Within r²SCAN+rVV10, NaRbCsAs in P-3m1 is found to have a formation energy relative to the convex hull of 0.0 meV atom⁻¹, an atomization energy per atom of 1.94 eV/atom and a density of 3.54 g/cm^3.